DFT results

Compound & Space group & Method & Result & measured \\
\hline
Na2Ag2GeO4 & Pban & r2SCAN & ρ 4.26 g/cm3; formation energy with respect to competing phases 99 meV per atom; atomisation energy per atom 3.82 eV/atom & - \\
Bi₂Pb₂O₅ & C2/m, no. 12 & r2SCAN+rVV10 & ρ 9.24 g/cm3; formation energy with respect to competing phases 41 meV per atom; atomisation energy per atom 4.11 eV/atom & Bi2Pb2O5 (phase not stated): density = 9 g/cm³ \\
B35 SnCo & - & r2SCAN & ρ 8.88 g/cm3; total density of states (TDOS) at E_F 0.37 per eV per atom & - \\
La₂SbTe & R3̄m, no. 166 & r2SCAN & ρ 6.29 g/cm3; formation energy with respect to competing phases -5 meV per atom; atomisation energy per atom 4.90 eV/atom; total density of states (TDOS) at E_F 0.46 per eV per atom & - \\
Na3TlF6 & P21/c & r2SCAN & ρ 4.64 g/cm3; formation energy with respect to competing phases 7 meV per atom; atomisation energy per atom 3.67 eV/atom & - \\
Sn₂Au₇Rb₄ & R3̄m, no. 166 & r2SCAN & ρ 8.22 g/cm3; formation energy with respect to competing phases -24 meV per atom; atomisation energy per atom 2.96 eV/atom; total density of states (TDOS) at E_F 0.25 per eV per atom & - \\
Ti3Nb6Se & Cmcm & r2SCAN & ρ 7.40 g/cm3; formation energy with respect to competing phases 43 meV per atom; atomisation energy per atom 5.75 eV/atom; total density of states (TDOS) at E_F 1.11 per eV per atom & - \\
AuNa₂As & Cmcm, no. 63 & r2SCAN & ρ 5.88 g/cm3; formation energy with respect to competing phases -91 meV per atom; atomisation energy per atom 2.70 eV/atom & - \\